First-principles data

monoclinic VYOSe₂ (C2/m)
functional: DFT (r2SCAN)
unit-cell volume (20 atoms): 360.8 Å³